According to DFT (r2SCAN), NaBi3O4I2 (Amm2) has a cell volume V of 431.4 Å³ and a number of atoms in the cell of 20.
At the rev-vdW-DF2 level, CuSnS3 (R-3) shows a cell volume V (hexagonal axes, 30 atoms) of 629.0 Å³.
At the MACE-MPA-0 (machine-learned potential) level, ordered Si0.5Ge0.5O2 (F-43m) shows a cell volume V (24 atoms) of 460.4 Å³ and a volume per atom of 19.18 Å³.
At the SevenNet-l3i5 (machine-learned potential) level, ScAl5N6 (R3) shows a cell volume V (hexagonal axes, 36 atoms) of 403.0 Å³.
At the DFT (r2SCAN) level, Re3P (I-42m) shows a cell volume V (32 atoms) of 446.8 Å³ and a volume per atom of 13.96 Å³.
According to MS1, PbCdSTe (R3m) has a cell volume V (hexagonal axes) of 840.2 Å³ and a number of atoms in the cell of 24.
According to DFT (r2SCAN), Ag3PS4 (silver thiophosphate) (Pmn2_1) has a cell volume V of 344.0 Å³ and a number of atoms in the cell of 16.
According to DFT (r2SCAN), ordered AgTe0.25S1.75 (P1) has a cell volume V of 272.4 Å³, a number of atoms in the cell of 12 and a volume per atom of 22.70 Å³.
At the DFT (PBEsol) level, In4AlPAs4 (I-4m2) shows a cell volume V of 529.0 Å³ and a number of formula units Z of 2.
At the HISS level, Hf2NbGa (Cmcm) shows a cell volume V (Z = 4) of 305.0 Å³ and a volume per atom of 19.07 Å³.
According to DFT (r2SCAN), Pa2U (P63mc) has a cell volume V (Z = 2) of 138.9 Å³.
According to PET-OMat-S (machine-learned potential), In2NAs (P3m1) has a cell volume V (Z = 1) of 89.30 Å³ and a volume per atom of 22.32 Å³.
At the DFT (PBEsol) level, KNaFeF4 (Amm2) shows a cell volume V (14 atoms) of 206.5 Å³.
According to PBEsol, at 300 K with vibrations, on the crystal relaxed again in that, chalcopyrite ZnGeP2 (I-42d) has a cell volume V (Z = 4) of 317.4 Å³.
At the hybrid DFT (HSE06) level, Cs2NaAsBrCl5 (I4mm) shows a cell volume V of 615.3 Å³ and a number of formula units Z of 2.
At the RPBE level, Pb2CdSe3 (P-3m1) shows a cell volume V of 175.7 Å³ and a number of formula units Z of 1.
According to DFT (r2SCAN), CaAu2Ag2 (I4/mmm) has a cell volume V of 212.9 Å³ and a number of formula units Z of 2.
At the hybrid DFT (HSE06) level, Ca3CuAg2 (P4/mmm) shows a cell volume V (Z = 1) of 153.0 Å³.
According to hybrid DFT (HSE06), NbV2Sb (Ama2) has a cell volume V of 253.4 Å³ and a number of formula units Z of 4.
According to BEEF-vdW, Ga2P2SnO8 (P-3) has a cell volume V (Z = 1) of 204.7 Å³.
At the hybrid DFT (HSE06) level, NbRh2Al (P4/mmm) shows a cell volume V of 57.00 Å³, a number of atoms in the cell of 4 and a volume per atom of 14.25 Å³.
At the DFT (PBEsol) level, PbNiPt2O6 (Cmmm) shows a cell volume V (Z = 2) of 238.1 Å³ and a volume per atom of 11.91 Å³.
At the rev-vdW-DF2 level, ZrTeS2 (Pm) shows a cell volume V (8 atoms) of 188.4 Å³ and a volume per atom of 23.55 Å³.
According to vdW-DF-C09, Pb3SeTe2 (P-3m1) has a cell volume V (Z = 1) of 194.1 Å³ and a volume per atom of 32.35 Å³.